We ran r2SCAN on a neutral nitrogen-site vacancy (V_N) in N₁₃O₁₂YZr₁₅ (#146) and found that its change in total cell magnetization due to one vacancy is 0.00 Bohr magnetons. We ran r²SCAN+U on a neutral oxygen-site vacancy (V_O) in MgNi₃O₄ (#221) and found that its change in total cell magnetization due to one vacancy is 0.00 Bohr magnetons. We ran r²SCAN+rVV10 on a neutral tellurium-site vacancy (V_Te) in Sb₂Sr₄Te (#122) and found that its change in total cell magnetization due to one vacancy is 0.00 Bohr magnetons. When a neutral copper-site vacancy (v_Cu) in AgCu₂Te₄V (#111) is calculated with r2SCAN, the change in total cell magnetization due to one vacancy is 0.00 Bohr magnetons. We ran r²SCAN+rVV10 on a neutral cadmium-site vacancy (V_Cd) in BaCdSb₂ (#62) and found that its change in total cell magnetization due to one vacancy is 0.00 Bohr magnetons. We ran r2SCAN on a neutral nitrogen-site vacancy (V_N) in C₁₉Hf₂₆Mo₂N₁₃Ta₄ (#123) and found that its change in total cell magnetization due to one vacancy is 0.00 Bohr magnetons. We ran r2SCAN on a neutral gallium-site vacancy (V_Ga) in CaGa₂Pt₄ (#136) and found that its change in total cell magnetization due to one vacancy is 0.00 Bohr magnetons. We ran r2SCAN on a neutral O vacancy in ZrTi2O6 (P1) and found that its change in total cell magnetization due to one vacancy is 1.99 Bohr magnetons. When a neutral O vacancy in Y3InO6 (P1) is calculated with r2SCAN, the change in total cell magnetization due to one vacancy is 0.00 Bohr magnetons. When a neutral aluminum-site vacancy (V_Al) in wurtzite AlN (#186) is calculated with r2SCAN, the change in total cell magnetization due to one vacancy is 3 Bohr magnetons. We ran r2SCAN on a neutral S vacancy in Sr3SnSeS3 (R3m) and found that its change in total cell magnetization due to one vacancy is 0.00 Bohr magnetons. When a neutral yttrium-site vacancy (V_Y) in OPbY₂ (#129) is calculated with r2SCAN, the change in total cell magnetization due to one vacancy is 0.00 Bohr magnetons. We ran r2SCAN on a neutral carbon-site vacancy (v_C) in C₃Ti₂V (#71) and found that its change in total cell magnetization due to one vacancy is 0.00 Bohr magnetons. We ran r2SCAN on a neutral scandium-site vacancy (V_Sc) in AgS₈Sc₅ (#12) and found that its change in total cell magnetization due to one vacancy is 0.00 Bohr magnetons. When a neutral O vacancy in TlSr2ScV2O10 (P-1) is calculated with r2SCAN, the change in total cell magnetization due to one vacancy is 0.00 Bohr magnetons. When a neutral oxygen-site vacancy (V_O) in B₂Bi₄O₉ (#14) is calculated with r2SCAN, the change in total cell magnetization due to one vacancy is 0.00 Bohr magnetons.